We ran DFT-r2SCAN on RbGe₃TaO₉ (P6̄c2, #188) and found that its n (E ⊥ c) is 1.714 and its index of refraction for c-polarized light is 1.788.